Simulation summary

At the rev-vdW-DF2 level, LaOsSi3 (I4mm) shows a volume of the conventional unit cell (10 atoms) of 183.6 Å³.
According to r²SCAN, YScCu2O2Te2 (P4mm) has a volume of the conventional unit cell (Z = 1) of 141.9 Å³ and a volume per atom of 17.74 Å³.
At the SevenNet-0 (machine-learned potential) level, NaH6SO6F (R3) shows a volume of the conventional unit cell (hexagonal axes, Z = 3) of 377.5 Å³ and a volume per atom of 8.388 Å³.
According to r²SCAN, Ti3O2 (Amm2) has a volume of the conventional unit cell of 117.8 Å³, a number of formula units Z of 2 and a volume per atom of 11.78 Å³.
At the HISS level, Mg2Cd (C2/c) shows a volume of the conventional unit cell of 261.3 Å³, a number of atoms in the cell of 12 and a volume per atom of 21.78 Å³.
According to r2SCAN+rVV10, Rh2ZrS5 (C2/c) has a volume of the conventional unit cell of 589.8 Å³ and a number of formula units Z of 4.
According to GGA-PBEsol, Cd4SeSPo2 (I-4) has a volume of the conventional unit cell of 501.8 Å³, a number of formula units Z of 2 and a volume per atom of 31.36 Å³.
According to r2SCAN+rVV10, Ag5Au (Pmmm) has a volume of the conventional unit cell of 101.7 Å³ and a number of formula units Z of 1.